Calculated properties

orthorhombic CuLuSrSe3 (space group #63) was studied in r²SCAN, where its electronic permittivity equals 6.74, its ionic permittivity equals 8.61, its refractive index equals 2.60, its birefringence equals 0.174, its reflectance below the gap equals 0.197 and its electronic polarisability equals 22.4 Å³ per formula unit.